DFT results

We ran AMSET without the carriers' screening of phonons (r2SCAN's bands fitted to HSE06's, with spin-orbit coupling) on NaSrHgBi in P4_2/mmc, #131 and found that its hole POP scattering rate at 300 K (undoped crystal) is 22.0 per ps.